First-principles data

Task: estimate the DFT-r2SCAN result for Y<sub>6</sub>PdSi<sub>2</sub> [P-62m].
Answer: per-atom electron population of the occupied Y(4d) states 2.0, centroid of the occupied Y 4d PDOS (E<sub>F</sub> = 0) -1.54 eV, per-atom electron population of the occupied Pd(4d) states 9.2, centroid of the occupied Pd 4d PDOS (E<sub>F</sub> = 0) -3.48 eV, per-atom electron population of the occupied Si(3p) states 3.3 and centroid of the occupied Si 3p PDOS (E<sub>F</sub> = 0) -1.94 eV

Task: estimate the DFT-r2SCAN result for InCrO<sub>4</sub>F [C2/m].
Answer: per-atom electron population of the occupied In(5s) states 0.4, indium 5s band centre (filled states only, valence band top at zero) -5.40 eV, per-atom electron population of the occupied In(5p) states 0.6, indium 5p band centre (filled states only, valence band top at zero) -3.70 eV, per-atom electron population of the occupied Cr(3d) states 3.8 and chromium 3d band centre (filled states only, valence band top at zero) -3.55 eV

Task: estimate the DFT-r2SCAN result for La<sub>7</sub>In [Fm-3m].
Answer: per-atom electron population of the occupied In(5p) states 2.0 and centroid of the occupied In 5p PDOS (E<sub>F</sub> = 0) -1.44 eV

Task: estimate the DFT-r2SCAN result for Y2ScCu3Ga4 [P-4m2].
Answer: per-atom electron population of the occupied Y(4d) states 2.1, centroid of the occupied Y 4d PDOS (E<sub>F</sub> = 0) -2.19 eV, per-atom electron population of the occupied Sc(3d) states 1.8, centroid of the occupied Sc 3d PDOS (E<sub>F</sub> = 0) -1.61 eV, per-atom electron population of the occupied Cu(3d) states 9.7 and centroid of the occupied Cu 3d PDOS (E<sub>F</sub> = 0) -3.39 eV

Q: What does DFT-r2SCAN give for La<sub>8</sub>Rh<sub>5</sub>Au [I-4]?
A: The per-atom electron population of the occupied La(5d) states is 2.1, the centroid of the occupied La 5d PDOS (E<sub>F</sub> = 0) is -2.09 eV, the per-atom electron population of the occupied La(4f) states is 0.2, the centroid of the occupied La 4f PDOS (E<sub>F</sub> = 0) is -2.01 eV, the per-atom electron population of the occupied Rh(4d) states is 8.4 and the centroid of the occupied Rh 4d PDOS (E<sub>F</sub> = 0) is -2.45 eV.

Q: What does r²SCAN+U give for Ca<sub>2</sub>CrTaO<sub>6</sub> [P2<sub>1</sub>/m]?
A: The per-atom electron population of the occupied Cr(3d) states is 4.1, the chromium 3d band centre (filled states only, valence band top at zero) is -2.08 eV, the per-atom electron population of the occupied Ta(5d) states is 2.4, the tantalum 5d band centre (filled states only, valence band top at zero) is -4.97 eV, the per-atom electron population of the occupied O(2p) states is 5.1 and the oxygen 2p band centre (filled states only, valence band top at zero) is -3.24 eV.

Q: What does DFT-r2SCAN give for Ba<sub>3</sub>F<sub>8</sub> [Cm]?
A: The per-atom electron population of the occupied Ba(5p) states is 5.9, the barium 5p band centre (filled states only, valence band top at zero) is -8.49 eV, the per-atom electron population of the occupied F(2p) states is 5.6 and the fluorine 2p band centre (filled states only, valence band top at zero) is -1.25 eV.

Q: What does DFT-r2SCAN give for Mg<sub>4</sub>PdAu<sub>5</sub> [P4/mmm]?
A: The per-atom electron population of the occupied Pd(4d) states is 9.5, the centroid of the occupied Pd 4d PDOS (E<sub>F</sub> = 0) is -2.30 eV, the per-atom electron population of the occupied Au(5d) states is 9.8 and the centroid of the occupied Au 5d PDOS (E<sub>F</sub> = 0) is -4.89 eV.

Q: What does DFT-r2SCAN give for MgTiMoO<sub>6</sub> [P4<sub>2</sub>nm]?
A: The per-atom electron population of the occupied Ti(3d) states is 1.9, the titanium 3d band centre (filled states only, valence band top at zero) is -3.64 eV, the per-atom electron population of the occupied Mo(4d) states is 3.3, the molybdenum 4d band centre (filled states only, valence band top at zero) is -4.82 eV, the per-atom electron population of the occupied O(2p) states is 4.9 and the oxygen 2p band centre (filled states only, valence band top at zero) is -2.81 eV.

Task: estimate the DFT-r2SCAN result for La<sub>2</sub>Pd<sub>2</sub>Pt [Immm].
Answer: per-atom electron population of the occupied Pt(5d) states 9.0 and centroid of the occupied Pt 5d PDOS (E<sub>F</sub> = 0) -3.06 eV

Q: What does DFT-r2SCAN give for RhNbO<sub>4</sub> [Cmmm]?
A: The per-atom electron population of the occupied Rh(4d) states is 7.2, the centroid of the occupied Rh 4d PDOS (E<sub>F</sub> = 0) is -2.81 eV, the per-atom electron population of the occupied Nb(4d) states is 2.5, the centroid of the occupied Nb 4d PDOS (E<sub>F</sub> = 0) is -5.76 eV, the per-atom electron population of the occupied O(2p) states is 4.8 and the centroid of the occupied O 2p PDOS (E<sub>F</sub> = 0) is -4.83 eV.

Task: estimate the r²SCAN+U result for CaCdUF<sub>8</sub> [I-4m2].
Answer: per-atom electron population of the occupied Cd(4d) states 10, cadmium 4d band centre (filled states only, valence band top at zero) -7.54 eV, per-atom electron population of the occupied U(6d) states 1.1, uranium 6d band centre (filled states only, valence band top at zero) -5.46 eV, per-atom electron population of the occupied U(5f) states 2.6 and uranium 5f band centre (filled states only, valence band top at zero) -1.01 eV

Task: estimate the DFT-r2SCAN result for ZrCo<sub>4</sub>Zn<sub>8</sub> [I4/mmm].
Answer: per-atom electron population of the occupied Zr(4d) states 3.6, centroid of the occupied Zr 4d PDOS (E<sub>F</sub> = 0) -2.17 eV, per-atom electron population of the occupied Co(3d) states 8.0, centroid of the occupied Co 3d PDOS (E<sub>F</sub> = 0) -2.30 eV, per-atom electron population of the occupied Zn(3d) states 10 and centroid of the occupied Zn 3d PDOS (E<sub>F</sub> = 0) -7.49 eV

Q: What does DFT-r2SCAN give for RaHg4F12 [Im-3m]?
A: The per-atom electron population of the occupied Hg(5d) states is 9.7, the centroid of the occupied Hg 5d PDOS (E<sub>F</sub> = 0) is -4.66 eV, the per-atom electron population of the occupied F(2p) states is 5.7 and the centroid of the occupied F 2p PDOS (E<sub>F</sub> = 0) is -2.67 eV.

Q: What does r²SCAN+rVV10 give for Cs3LaBi2O6 [P-3m1]?
A: The per-atom electron population of the occupied Bi(6s) states is 1.4, the bismuth 6s band centre (filled states only, valence band top at zero) is -8.21 eV, the per-atom electron population of the occupied Bi(6p) states is 1.8, the bismuth 6p band centre (filled states only, valence band top at zero) is -2.47 eV, the per-atom electron population of the occupied O(2p) states is 5.0 and the oxygen 2p band centre (filled states only, valence band top at zero) is -1.25 eV.

Q: What does DFT-r2SCAN give for Ca<sub>4</sub>Au<sub>3</sub> [R-3m]?
A: The per-atom electron population of the occupied Au(5d) states is 9.8 and the centroid of the occupied Au 5d PDOS (E<sub>F</sub> = 0) is -4.85 eV.